{"formula": "Cs3IBr", "sg": "No. 11", "xc": "r2SCAN+rVV10", "volume [A^3/atom]": 63.0}
{"formula": "Y5Au2Si2", "sg": "No. 64", "xc": "DFT-r2SCAN", "volume [A^3/atom]": 24.2}
{"formula": "(H3O)AsF6", "sg": "No. 2", "xc": "r2SCAN+rVV10", "magnitude of the O quadrupole coupling constant [MHz]": 9.77, "highest O NQR frequency [MHz]": 2.93}
{"formula": "SrRh2Ga", "sg": "No. 166", "xc": "DFT-r2SCAN", "mean atoms-in-molecules (AIM) charge on Sr [e]": 1.30, "mean atoms-in-molecules (AIM) charge on Rh [e]": -0.80, "mean atoms-in-molecules (AIM) charge on Ga [e]": 0.29}
{"formula": "Y2Ru3Ir", "sg": "No. 194", "xc": "DFT-r2SCAN", "ωp [eV]": 3.88, "vF,rms [×10⁵ m/s]": 3.68, "ρλ [×10⁻¹⁶ Ω m²]": 13.0, "plasma frequency along the direction where it is lowest [eV]": 3.52, "ħω_p (max) [eV]": 4.52, "ρ × λ (best axis) [×10⁻¹⁶ Ω m²]": 8.79}
{"formula": "KCuVCl5", "sg": "No. 15", "xc": "r2SCAN+U", "electron mass parallel to the b-axis [m_0]": 3.0, "electron effective mass me* at 5° from a [m_0]": 6.5, "electron effective mass me* at 5° from the (001) normal [m_0]": 10}
{"formula": "gamma′-Ni3Al", "sg": "No. 221", "case": "(001) biaxial strain, ε∥ = +1.6%, ε⊥ = 0", "xc": "DFT-r2SCAN", "lowest zone-centre optic mode frequency (negative when imaginary) [1/cm]": 204.0}
{"formula": "ZnCr2O4", "sg": "Fd-3m", "xc": "DFT-PBEsol", "G_iso [GPa]": 60.4, "polycrystalline elastic modulus E [GPa]": 164, "isotropic Poisson's ratio": 0.360, "elastic stiffness constant C11 [GPa]": 266, "elastic stiffness constant C12 [GPa]": 161, "elastic stiffness constant C13 [GPa]": 161}
{"formula": "Ba4CaZr5O15", "sg": "P4/mmm", "xc": "DFT-r2SCAN", "Pugh's ratio B/G": 1.78, "speed of sound (longitudinal) [km s⁻¹]": 7.01, "shear sound velocity [km s⁻¹]": 3.98, "average speed of sound [km s⁻¹]": 4.42, "Debye temp. [K]": 538, "minimum lattice contribution to the thermal conductivity [W/(m·K)]": 1.4}
{"formula": "SrCaZr2O6", "sg": "No. 44", "case": "in the SrCaTi2O6 lattice", "xc": "DFT-PBEsol", "lowest zone-centre optic mode frequency (negative when imaginary) [1/cm]": -109.4}
{"formula": "Hg2SnSiAs4", "sg": "No. 82", "case": "at a temperature of 600 K", "xc": "r2SCAN+rVV10", "intragrain lattice thermal conductivity along a for a grain size of 100 nm [W/(m·K)]": 0.39, "lattice thermal conductivity κL of an individual 100 nm crystallite along the b axis [W/(m·K)]": 0.39, "single-grain lattice thermal conductivity κl (c axis, 100 nm grain) [W/(m·K)]": 0.35}
{"formula": "LuCr2AlO6", "sg": "R3", "case": "on the lattice of ScCr2AlO6", "xc": "WC", "net spin moment [μ_B/atom]": 0.60}
{"formula": "CeRh3", "sg": "No. 221", "xc": "RPBE", "enthalpy of formation [eV/atom]": -0.62}
{"formula": "YPdSi3", "sg": "No. 10", "xc": "DFT-r2SCAN", "principal EFG component Vzz at the Y site [×10²¹ V/m²]": 1.79, "ηQ(Y)": 0.13, "principal EFG component Vzz at the Pd site [×10²¹ V/m²]": -4.72, "ηQ(Pd)": 0.02, "magnitude of the Pd quadrupole coupling constant [MHz]": 75.4, "highest Pd NQR frequency [MHz]": 22.6}
{"formula": "BaMgAsF", "sg": "No. 129", "case": "F_As defect, in the growth regime where the defect forms most readily", "xc": "r2SCAN with HSE06 band edges", "remark": "further charges may be stable", "midgap formation energy [eV]": 1.33}
{"formula": "non-crystalline 53Al2O3·47Y2O3", "xc": "r2SCAN+rVV10", "remark": "a learned potential made the glass", "high-frequency dielectric constant": 3.33, "static dielectric constant (electronic + ionic)": 13.2}
{"formula": "rhombohedral graphite (C)", "sg": "R-3m", "xc": "r2SCAN+rVV10", "nearest-neighbour C–C distance [Å]": 1.42}
{"formula": "Cu2NiIrO6", "sg": "R3", "xc": "r2SCAN+U", "net spin moment [μ_B/atom]": 0.10}
{"formula": "Ta3S5", "sg": "P1", "xc": "r2SCAN+SOC", "remark": "The undoped crystal's own electrons and holes change the coefficient by 10 μV/K or more up to 10²⁰ per cm³ at 300 K, up to 10²⁰ at 600 K and up to 10²⁰ at 900 K, and the second set's often at heavier doping and lower temperature too. Those values hang on the overlap, and on giving electrons and holes the same relaxation time. r2SCAN can close a real gap. HSE06 gives these bands no gap", "undoped Seebeck coefficient at 300 K in the density-of-states scattering model [uV/K]": 26, "undoped Seebeck coefficient at 600 K in the density-of-states scattering model [uV/K]": 42, "undoped Seebeck coefficient at 900 K in the density-of-states scattering model [uV/K]": 52}
{"formula": "MoTeO6", "sg": "R-3", "case": "interstitial Te, in equilibrium with the phases into which the crystal would decompose", "xc": "r2SCAN with HSE06 band edges", "remark": "further charges may be stable", "midgap formation energy [eV]": -3.05}
{"formula": "MnFe14Ga", "sg": "No. 65", "case": "(110) face, outermost layer 4 Fe, subsurface MnFe3 and, on the other side, outermost layer Fe3Ga, subsurface 4 Fe", "xc": "DFT-r2SCAN", "mean surface energy γ [J/m²]": 2.39, "mean surface stress (fxx + fyy)/2 (tension positive) [N/m]": 1.7}
{"formula": "RbLiBr2", "sg": "R-3m", "xc": "DFT-r2SCAN", "lowest zone-centre optic mode frequency (negative when imaginary) [1/cm]": 68.23, "direction-averaged optical dielectric constant": 2.789, "directionally averaged long-wavelength refractive index": 1.670, "optical birefringence (extraordinary minus ordinary)": 0.019}
{"formula": "Na4Al3Ge3O12Cl", "sg": "P-43n", "xc": "DFT-r2SCAN", "C11 [GPa]": 80.6, "C12 [GPa]": 44.1, "C44 [GPa]": 31.2}
{"formula": "As", "sg": "No. 64", "case": "conduction electrons", "xc": "r2SCAN+SOC", "remark": "The undoped crystal's own electrons and holes change the coefficient by 10 μV/K or more up to 10¹⁸ per cm³ at 300 K, up to 10¹⁹ at 600 K and up to 10²⁰ at 900 K, and the second set's often at heavier doping and lower temperature too. Those values hang on the gap, and on giving electrons and holes the same relaxation time. r2SCAN usually makes a gap too narrow. HSE06 gives these bands a gap of 0.28 eV", "maximum S²σ/τ at 300 K [×10¹⁰ W/(m K² s)]": 12, "maximum S²σ/τ at 600 K [×10¹⁰ W/(m K² s)]": 37, "maximum S²σ/τ at 900 K [×10¹⁰ W/(m K² s)]": 65}
{"formula": "Mg4In2Ga", "sg": "No. 71", "xc": "DFT-r2SCAN", "nearest-neighbour bond length d(Mg–Ga) [Å]": 2.82, "nearest-neighbour bond length d(Mg–In) [Å]": 3.08}
{"formula": "KNa3Ta2W2O12", "sg": "No. 166", "xc": "DFT-r2SCAN", "shear modulus [GPa]": 109, "Young's modulus E [GPa]": 268}
{"formula": "Ni14PdPt", "sg": "No. 38", "xc": "DFT-r2SCAN", "ωp [eV]": 5.53, "vF,rms [×10⁵ m/s]": 3.89, "ρλ [×10⁻¹⁶ Ω m²]": 8.11, "plasma frequency along the direction where it is lowest [eV]": 4.83, "ħω_p (max) [eV]": 5.93, "ρ × λ (best axis) [×10⁻¹⁶ Ω m²]": 6.96}
{"formula": "Sr2YAg5S6", "sg": "No. 12", "case": "N_S defect, atomic position 4i: 0.13, 0, 0.45", "xc": "r2SCAN with HSE06 band edges", "remark": "further charges may be stable", "number of unpaired electrons (q = +1)": 0.00, "number of unpaired electrons (q = 0)": 1, "number of unpaired electrons (q = -1)": 0.00}
{"formula": "Zr2Ta3Fe", "sg": "No. 194", "xc": "DFT-r2SCAN", "bandgap calculated with spin–orbit coupling (SOC) [eV]": 0.00}
{"formula": "TiOF2", "sg": "P4/mmm", "xc": "DFT-r2SCAN", "bulk modulus [GPa]": 145}
{"formula": "tetragonal AgI", "sg": "No. 129", "lab value": "AgI (phase not stated): cohesive energy 109 kcal/mol, or 2.36 eV per atom (four-coordinate structure), formation enthalpy -61.84 kJ/mol (298 K); AgI (α (hexagonal), P63mc): density 5.683 g/cm³ (303 K)", "xc": "r2SCAN+rVV10", "E_hull [meV atom⁻¹]": 0.0, "cohesive energy of the solid [eV/atom]": 2.58, "density [g/cm3]": 6.27, "formation energy per atom including spin-orbit coupling [eV/atom]": -0.255}
{"formula": "Fm-3m CaF2(110) on I4/mmm RbAgO(110)", "xc": "r2SCAN+rVV10", "work per unit area to separate the interface into two free surfaces [J/m²]": 0.748, "shortest interatomic distance across the interface [Å]": 2.37, "interfacial dipole [eV]": 1.16}